DFT results

- BeKBr₃ (Cmc2₁): PBEsol mean atomic volume 30.2 Å3/atom